Simulation summary

[r2SCAN meta-GGA] Al2CoMo3Ti2 in No. 12 (remark: the magnetic order is undecided): net moment = 0.00 μB/formula unit
[DFT (PBE)] FeCu3 in P4/mmm: net moment = 0.00 μB/formula unit
[rev-vdW-DF2] ZrTeS in P-3m1: net moment = 0.00 μB/formula unit
[r2SCAN meta-GGA] Ba3Ca2O5 in No. 12: net moment = 0.00 μB/formula unit
[optB86b-vdW] Ga7P8SbSe32 in No. 23: net moment = 0.00 μB/formula unit
[r2SCAN+rVV10] zircon-type lutetium vanadate in No. 141: net moment = 0.00 μB/formula unit
[r2SCAN meta-GGA] CuLiSe in No. 216: net moment = 0.00 μB/formula unit
[r2SCAN meta-GGA] CoFe2Ni in No. 8 (remark: another spin order may be lower): net moment = 8.13 μB/formula unit
[MS0] L12 CrPd3 in Pm-3m: net moment = 0.00 μB/formula unit
[r2SCAN+D4] molybdenum sulfoselenide in No. 166: net moment = 0.00 μB/formula unit
[DFT-LDA] CoMnNi2 in No. 47 (remark: not the ground state): net moment = 5.57 μB/formula unit
[r2SCAN meta-GGA] C2NiU in No. 38: net moment = 0.00 μB/formula unit
[r2SCAN+U] Fe4O5 in No. 63 (remark: the magnetic order is undecided): net moment = 0.00 μB/formula unit
[r2SCAN meta-GGA] LiAu8 in I4/mmm: net moment = 0.00 μB/formula unit
[r2SCAN meta-GGA] B2Ba3O12Ti3 in No. 157: net moment = 0.00 μB/formula unit
[r2SCAN meta-GGA] MnO8Pd3 in No. 166: net moment = 0.00 μB/formula unit
[r2SCAN+U] Cl4InU in No. 15: net moment = 3.0 μB/formula unit
[DFT (PBE)] ZrFeSi2 in Immm: net moment = 0.11 μB/formula unit
[r2SCAN meta-GGA] CoFe2Pt5 in No. 55: net moment = 10.74 μB/formula unit
[PBE+U] AgCrO4Sb in No. 74: net moment = 0.00 μB/formula unit
[DFT (PBE)] B4NiY3 in No. 71: net moment = 0.00 μB/formula unit
[r2SCAN+rVV10] Cu2Rb2Se4Ti in No. 132: net moment = 0.00 μB/formula unit
[r2SCAN+rVV10] GaN6P3 in No. 43: net moment = 0.00 μB/formula unit
[r2SCANh] Li5AuO4 in C2/m: net moment = 0.00 μB/formula unit
[vdW-DF] Sr2Mn3As2O2 in I4/mmm (remark: other calculations of this phase find no net moment): net moment = 7.19 μB/formula unit
[vdW-DF-cx] Br3GaGe in No. 161: net moment = 0.00 μB/formula unit
[r2SCAN+rVV10] BiTe4Y2 in No. 74: net moment = 0.00 μB/formula unit
[r2SCAN+U] B2O6PuRb2 in No. 166: net moment = 4.00 μB/formula unit
[r2SCAN+rVV10] Cu2PdSb2 in No. 194: net moment = 0.00 μB/formula unit
[r2SCAN+U+rVV10] Ag2VCl6 in P21/c: net moment = 1.00 μB/formula unit
[HSE12] VRu3Ge2 in P4/mmm (remark: another spin order may be lower): net moment = 1.02 μB/formula unit
[r2SCAN+rVV10] La2Pb5S8 in No. 12: net moment = 0.00 μB/formula unit